Calculated properties

DFT-PBEsol run on Ti8CN4 [P-4m2], Sn(Ti) (site 1 of 4), 1 in 16 finished: density of states within about 0.4 eV of the Fermi level = 0.556 states/eV per atom
r²SCAN+U run on MnIrO4 [Cmmm] finished: states at the Fermi level per eV per atom of its element (Mn 3d) = 0.23, states at the Fermi level per eV per atom of its element (Ir 5d) = 0.40, states at the Fermi level per eV per atom of its element (O 2p) = 0.14